Computed values

rVV10 gives InGa3TeSe2S in Cm a cell volume V of 445.9 Å³ and a number of atoms in the cell of 16.

GGA-PBEsol predicts that hcp Li in P63/mmc has a cell volume of 40.47 Å³ and a number of atoms in the cell of 2.

PET-OMat-S (machine-learned potential) gives ZrRh2Ag in #123 a unit-cell volume of 65.13 Å³ and a number of atoms in the cell of 4.

r²SCAN predicts that Sr2Pt4Sn3As in #115 has a conventional cell volume (Z = 1) of 225.9 Å³.

GFN1-xTB (tight binding) gives Ir7Zn in #225 a unit cell volume (32 atoms) of 477.9 Å³.

HSE12s gives Ti4InSiC2 in P-6m2 a cell volume (8 atoms) of 109.4 Å³ and a volume per atom of 13.67 Å³.

WC gives Ca2Co3Au in R-3m a unit cell volume (hexagonal axes, 18 atoms) of 293.1 Å³ and a volume per atom of 16.28 Å³.

r²SCAN+D4 gives BiSbS2F2 in #4 a cell volume V of 252.1 Å³ and a number of formula units Z of 2.

r²SCANh gives Nd3Te4 in I-43d a volume of the conventional unit cell (28 atoms) of 869.7 Å³ and a volume per atom of 31.06 Å³.

GGA-PBE predicts that Mg8ZnCdO10 in #166 has a cell volume V (hexagonal axes) of 602.4 Å³ and a number of formula units Z of 3.

r²SCAN predicts that HfPt2Zn in #225 has a unit-cell volume (Z = 4) of 260.8 Å³.

r²SCAN+rVV10 gives alpha-LiGaO2 a unit-cell volume (hexagonal axes, Z = 3) of 104.5 Å³.